DFT results

Formula & Symmetry & Functional & Result \\
\hline
Mg$_{2}$BaH$_{6}$ & P4/mmm & PET-OMAD-S (machine-learned potential) & unit cell volume (9 atoms) 122.1 Å³; volume per atom 13.57 Å³ \\
Cd$_{5}$BeS$_{2}$Te$_{4}$ & P3m1 & HSE & unit cell volume 357.2 Å³; number of atoms in the cell 12 \\
LaLuO3 & Pnma & SevenNet-l3i5 (machine-learned potential) & cell volume (20 atoms) 294.4 Å³ \\
Ni$_{3}$W & I4/mmm & r2SCAN+rVV10 & unit cell volume (8 atoms) 91.88 Å³ \\
C$_{21}$H$_{14}$BrFO$_{2}$S & P$\bar{1}$ & r2SCAN+rVV10 & cell volume V 828.0 Å³; number of formula units Z 2 \\
SnInAgSe$_{4}$ & I$\bar{4}$ & r2SCAN+rVV10 & unit cell volume (14 atoms) 389.2 Å³; volume per atom 27.80 Å³ \\
MgGeN$_{2}$ & R$\bar{3}$m & vdW-DF-C09 & conventional cell volume (hexagonal axes, Z = 3) 117.0 Å³ \\
BaFe$_{2}$P$_{2}$O$_{8}$ & P1 & r2SCAN+U & cell volume V 161.6 Å³; number of formula units Z 1 \\